Simulation summary

PET-MAD-S 1.6 (machine-learned potential) gives FHNa₂ (space group #123) a cell volume (4 atoms) of 50.32 Å³.
r²SCAN predicts that CaDyN₄TaW (space group #51) has a cell volume V (Z = 2) of 185.9 Å³.
rSCAN gives rock-salt CsH (space group #225) a cell volume V (8 atoms) of 258.6 Å³.
EAM (force field) predicts that AgCu₅Pt₂ (space group #65) has a volume of the unit cell of 203.6 Å³ and a number of formula units Z of 2.
r²SCAN predicts that CuMg₂Sr (space group #160) has a unit-cell volume (hexagonal axes, 12 atoms) of 326.8 Å³.
r²SCAN gives Ag₁₄AsAu (space group #38) a unit-cell volume of 557.4 Å³ and a number of formula units Z of 2.
r²SCAN gives AcNi₂ (space group #191) a conventional cell volume (Z = 1) of 61.86 Å³ and a volume per atom of 20.62 Å³.
PBEsol predicts that Ge₂O₆SnTi (space group #225) has a volume of the conventional unit cell of 482.4 Å³ and a number of atoms in the cell of 40.
r²SCAN+D3(BJ)-ATM+SOC gives FH₂K₃ (space group #71) a unit cell volume (12 atoms) of 246.6 Å³ and a volume per atom of 20.55 Å³.
r²SCAN gives Mg2AgGa2 (space group P4/mbm) a unit-cell volume of 188.0 Å³ and a number of atoms in the cell of 10.
PET-OMat-S (machine-learned potential) gives MnPtCo2 (space group P4mm) a unit cell volume of 101.2 Å³ and a number of atoms in the cell of 8.
PBE gives B₄Ir₄Sm (space group #86) a unit cell volume (Z = 2) of 234.2 Å³ and a volume per atom of 13.01 Å³.
r²SCAN predicts that LiNaSe₂Zn (space group #156) has a unit cell volume (Z = 1) of 104.3 Å³.
r²SCAN gives MgO₇S₂ (space group #4) a unit cell volume (Z = 2) of 268.8 Å³.
MACE-MPA-0 (machine-learned potential) predicts that CNb₂Sb MAX phase has a unit cell volume of 128.8 Å³ and a number of atoms in the cell of 8.
r²SCAN gives PdCuIn2Sn4 (space group P2/m) a unit-cell volume (Z = 1) of 193.0 Å³.
r²SCAN+U+rVV10 predicts that Br₆Rb₂TiV (space group #164) has a unit cell volume (Z = 1) of 304.7 Å³.
BLYP predicts that Nb₄NiSi (space group #124) has a unit cell volume (Z = 2) of 202.4 Å³.
r²SCAN predicts that ordered Mg₀.₂₅Hg₀.₇₅S₀.₂₅Te₀.₇₅ (space group #160) has a volume of the unit cell (hexagonal axes, 24 atoms) of 784.0 Å³.
r²SCAN-L predicts that KGeO3 (space group P4mm) has a cell volume (Z = 1) of 70.62 Å³.
r²SCAN+rVV10 gives CoHfNbSi₂ (space group #12) a volume of the unit cell (20 atoms) of 292.2 Å³.
r²SCAN+rVV10 predicts that MgCdTe2 (space group Amm2) has a unit cell volume of 543.5 Å³ and a number of formula units Z of 4.
LDA predicts that CGe₂SnTi₂ (space group #119) has a unit-cell volume of 240.1 Å³ and a number of atoms in the cell of 12.
PBEsol gives LiBe2B2 (space group I41/amd) a unit cell volume of 182.2 Å³ and a number of formula units Z of 4.